KOH (#36)
functional: r2SCAN meta-GGA
distance to the next valence band: 0.17 eV

Ir2Sc2B (#74)
functional: r2SCAN meta-GGA
formation energy: -0.90 eV per atom

SrMnSbF (P4/nmm)
functional: r2SCAN meta-GGA
mean Bader basin volume (Sr): 18.3 Å³
mean Bader basin volume (Mn): 15.8 Å³
mean Bader basin volume (Sb): 39.5 Å³
mean Bader basin volume (F): 14.8 Å³

Ta2Te2Se (#12)
functional: r2SCAN+rVV10
unscreened plasma energy of free electrons: 2.41 eV
least unscreened plasma energy over polarisations: 0.76 eV
lowest plasmon: 19.34 eV
sunlight absorbed by an opaque piece: 61 %
daylight through a 10 nm film: 36 %
width of hyperbolic range: 0.39 eV

PtMg8Ge2 (#12)
functional: r2SCAN meta-GGA
elastic constant (C44): 35.1 GPa
elastic constant (C55): 17.2 GPa
elastic constant (C66): 24.8 GPa
elastic constant (C15): -12.2 GPa
elastic constant (C25): -1.3 GPa
elastic constant (C35): 4.7 GPa

Sn3Zn3Cu6Se4S8 (#8), v_S, Wyckoff position 2a at (0.03, 0, 0.08), chemical potentials most favourable to the defect
functional: r2SCAN with HSE06 band edges
remark: further charges may be stable
formation energy with Fermi level at valence band top (charge 0): 1.20 eV

ordered W0.25Mo0.75Se2 (#187), uniaxially strained by +0.75% along [11-20]
functional: HSE06+D3(BJ)
volume: 18.9 Å³ per atom

C2/m AlNbO4(001) on P4mm PbTiO3(100)
functional: r2SCAN+rVV10
work of separation: 2.07 J/m²
shortest distance across: 1.92 Å
interface dipole: 0.89 eV